Simulation summary

| Compound | Symmetry | System | observed | Functional | Result |
|---|---|---|---|---|---|
| CsO | Immm, no. 71 | +2.4% equibiaxial strain in (001) | - | PBEsol | lowest optical-branch frequency at the BZ center (negative for an imaginary mode) 63.92 cm⁻¹ |
| C15 V2Zr | Fd-3m, no. 227 | - | - | SevenNet-0 (machine-learned potential) | lowest optical-branch frequency at the BZ center (negative for an imaginary mode) 40.25 cm⁻¹ |
| ScH2 | Fm-3m, no. 225 | lattice fixed to that of LuH2 | - | PBEsol | lowest optical-branch frequency at the BZ center (negative for an imaginary mode) 828.6 cm⁻¹ |
| L10 CuAu | P4/mmm, no. 123 | - | - | PBEsol | lowest optical-branch frequency at the BZ center (negative for an imaginary mode) 159.5 cm⁻¹ |
| C11b PdTi2 | - | - | - | MACE-MPA-0 (machine-learned potential) | lowest optical-branch frequency at the BZ center (negative for an imaginary mode) 152.1 cm⁻¹ |
| ZrTiS2Se2 | P3m1 | - | - | optB88-vdW | lowest optical-branch frequency at the BZ center (negative for an imaginary mode) -48.81 cm⁻¹ |
| Ta2NbC3 | P-3m1, no. 164 | - | - | PBEsol | lowest optical-branch frequency at the BZ center (negative for an imaginary mode) 110.1 cm⁻¹; phonon-induced electrical resistivity parallel to the basal plane at room temperature 17.43 uOhm cm; ρ_c (phonon-limited, 300 K) 17.41 uOhm cm; electron-phonon coupling constant λ 0.761; mean free path l_e of conduction electrons at room temperature 4.467 nm |
| NaCl-type CaSe | - | -3% equibiaxial strain in (001) | - | PBEsol | lowest optical-branch frequency at the BZ center (negative for an imaginary mode) 161.2 cm⁻¹; average lattice thermal conductivity at room temperature 20.32 W m-1 K-1; in-plane (⊥ c) lattice thermal conductivity at room temperature 23.26 W m-1 K-1; κ_L,c(300 K) 14.43 W m-1 K-1; isotopically pure lattice thermal conductivity κ_pure at room temperature, averaged over x, y and z 22.05 W m-1 K-1 |
| purple plague (Al2Au) | Fm-3m, no. 225 | [001] axis strained uniaxially by -0.8% | - | PBEsol | lowest optical-branch frequency at the BZ center (negative for an imaginary mode) 229.3 cm⁻¹ |
| normal spinel Ga2MgO4 | - | - | thermal conductivity 16.26 W/(m K) (spinel, single crystal, 298 K) | PBEsol | lowest optical-branch frequency at the BZ center (negative for an imaginary mode) 132.6 cm⁻¹; average lattice thermal conductivity at room temperature 21.23 W m-1 K-1; isotopically pure lattice thermal conductivity κ_pure at room temperature, averaged over x, y and z 21.45 W m-1 K-1 |
| Sb2STe2 | R3m, no. 160 | at a pressure of 1.5 GPa | - | PBE+D3(BJ) | lowest optical-branch frequency at the BZ center (negative for an imaginary mode) 55.96 cm⁻¹ |
| GaRu3C | Pm-3m | on the lattice of ZrRu3C | - | PET-OMat-S (machine-learned potential) | lowest optical-branch frequency at the BZ center (negative for an imaginary mode) -46.20 cm⁻¹ |